Simulation summary

Within r²SCAN, Y$_{2}$BiO$_{2}$ (I4/mmm, no. 139) is found to have a V$_{zz}$(O) of 1.08 ×10²¹ V/m², an EFG asymmetry (O) of 0.00, a modulus of the oxygen nuclear quadrupole coupling e²Qq/h of 0.670 MHz and a highest nuclear quadrupole resonance frequency of oxygen of 0.201 MHz. La$_{2}$MoTe$_{3}$O$_{12}$ (Pnma, no. 62) was studied in r²SCAN, where its electron effective mass for density of states calculations equals 6.1 m_e, its effective density of states in the conduction band at room temperature equals 3.8e+20 per cm³, its splitting between the lowest and second-lowest conduction bands equals 0.00 eV, its hole effective mass m$_{p}$* equals 9.3 m_e, its hole DOS effective mass equals 11 m_e and its N$_{V}$ (300 K) equals 8.8e+20 per cm³. Within HSEsol, In$_{2}$AlP$_{2}$Sb (Cm, no. 8) is found to have a theoretical largest E$_{g}$ near the Fermi energy of 1.381 eV and a theoretical HOMO-LUMO gap of 1.381 eV. Within r²SCAN, Co$_{2}$MnSn (Fm$\bar{3}$m, no. 225) is found to have an average formation energy E$_{f}$ for a vacancy set of 0.74 eV.